DFT results

When In$_{2}$Al$_{5}$P$_{3}$As$_{4}$ [R3m, no. 160] (at 3 GPa) is calculated with HSE06, the calculated energy band gap is 1.4 eV.
We ran r²SCAN on Co$_{3}$GaAl$_{2}$ [P4/mmm, no. 123] and found that its spectral reflectance R(λ) at 450 nm is 41 %, its spectral reflectance R(λ) at 550 nm is 51 %, its spectral reflectance R(λ) at 633 nm is 54 % and its spectral reflectance R(λ) at 650 nm is 54 %.
We ran r²SCAN on NbMoB2 [Amm2] and found that its cell volume per atom is 11 Å³/atom.
When Ag8Ga [I4/mmm] is calculated with GFN1-xTB (tight binding), the bulk modulus B is 98 GPa.